With r²SCAN, we obtain for Rh₂Pd₂SbAs (space group P4mm) (-1% axial strain in the [110] direction) a density of states N(E) averaged over approximately EF ± 0.2 eV of 0.147 states/eV per atom, an energy difference ΔE with respect to the unstrained lattice of 0.935 meV per atom and a uniaxial stress σ (positive in tension) of -1.839 GPa.

Calculations on CaLaMg₁₀ (space group Pmmm) with r²SCAN yield an unscreened intraband plasma energy of 3.67 eV, a minimum Drude plasma frequency over polarization directions of 3.06 eV, a lowest volume plasmon energy Ep of 10.21 eV, a plasmonic quality factor −ε1/ε2 at 633 nm of 0.84, an absorptance averaged over the solar spectrum in the opaque limit of 29 % and a visible light transmittance of a 10 nm film of 24 %.

Calculations on the (1 1 0) face of MnFe₂CoAl₄ (space group P4/mmm) with r²SCAN yield an E_surf of 1.89 J/m².

With r²SCAN, we obtain for V_{O}× in γ-Na₂B₄O₇ (2i site at (0.17, 0.95, 0.21), O-rich conditions) a defect formation energy of 5.82 eV.